barium nickel silicide Ba2NiSi (No. 187) / DFT-r2SCAN / volume of the conventional unit cell 119.2 Å³ / number of atoms in the cell 4
Fe-Cu-Pt-Pd compound FeCu3PtPd4 (No. 42) / EAM (force field) / volume of the conventional unit cell 483.0 Å³ / number of atoms in the cell 36
Ta-Ir-Co compound TaIrCo6 (No. 123) / TM (remark: doubtful) / volume of the conventional unit cell (Z = 1) 92.99 Å³ / volume per atom 11.62 Å³
cesium erbium zinc telluride CsErZnTe3 (No. 63) / r2SCAN+rVV10 / volume of the conventional unit cell (Z = 4) 841.0 Å³ / volume per atom 35.04 Å³
beta1-potassium hexafluorouranate(IV) / DFT-PBEsol / volume of the conventional unit cell 136.6 Å³ / number of formula units Z 1
strontium indium germanide Sr4In3Ge4 (No. 12) / DFT-r2SCAN / volume of the conventional unit cell 600.8 Å³ / number of formula units Z 2
A15 Zr3Au / DFT-PBEsol / volume of the conventional unit cell 161.6 Å³ / number of formula units Z 2 / volume per atom 20.21 Å³
Si3GeO8 (No. 47) / BEEF-vdW / volume of the conventional unit cell 101.5 Å³ / number of formula units Z 1
AlTeS2 (R-3m) / DFT-r2SCAN / volume of the conventional unit cell (hexagonal axes, Z = 3) 259.1 Å³
SrMnSbF (No. 129) / DFT-r2SCAN / volume of the conventional unit cell (Z = 2) 177.0 Å³ / volume per atom 22.12 Å³
C4H12CdI2N4O4 (Fdd2) / rVV10 / volume of the conventional unit cell 2753 Å³ / number of atoms in the cell 216
gold monoiodide (AuI) (No. 138) / PET-MAD (a learned potential that was trained on r2SCAN), at its own relaxed structure and not DFT's / volume of the conventional unit cell 267.8 Å³ / number of formula units Z 4
zirconium(IV) selenide (ZrSe2) (No. 129) / DFT-PBEsol / volume of the conventional unit cell 125.7 Å³ / number of formula units Z 2
Nb-Ti-Mo compound Nb3Ti2Mo2 (No. 166) / r2SCAN+SOC / volume of the conventional unit cell (hexagonal axes) 354.4 Å³ / number of atoms in the cell 21 / volume per atom 16.88 Å³
Cu8Mg4Ge4PTe15 (No. 8) / HSEsol / volume of the conventional unit cell 1730 Å³ / number of atoms in the cell 64
Y-Pd-Au-Zn compound Y4PdAu2Zn (No. 166) / DFT-PBEsol / volume of the conventional unit cell (hexagonal axes, 24 atoms) 524.7 Å³
SrMg2Bi2 (P-3m1) / SevenNet-l3i5 (machine-learned potential) / volume of the conventional unit cell 164.6 Å³ / number of atoms in the cell 5 / volume per atom 32.92 Å³
BCT-zinc(II) oxide / rigid-ion Morse (force field) / volume of the conventional unit cell (Z = 4) 97.17 Å³
UNiP (P63/mmc) / DFT-r2SCAN / volume of the conventional unit cell (6 atoms) 103.0 Å³
Cs2RbAg3 (P-3m1) / DFT-r2SCAN / volume of the conventional unit cell 313.1 Å³ / number of atoms in the cell 6 / volume per atom 52.19 Å³
cesium yttrium cadmium selenide CsYCd2Se4 (No. 156) / DFT-r2SCAN / volume of the conventional unit cell (Z = 1) 246.5 Å³
MoSTe (No. 216) / DFT-PBE / volume of the conventional unit cell 1100 Å³ / number of atoms in the cell 48 / volume per atom 22.91 Å³
layered LiCoO2 (R-3m) / DFT-PBE / volume of the conventional unit cell (hexagonal axes) 99.62 Å³ / number of atoms in the cell 12 / volume per atom 8.302 Å³
lithium thallium fluoride LiTl4F5 (No. 87) / r2SCAN+rVV10 / volume of the conventional unit cell (Z = 2) 347.6 Å³